Computed values

compound	symmetry	theory	mass that the first step gives off as F2 [%]
CaRhF$_7$	P-1	r²SCAN	6.9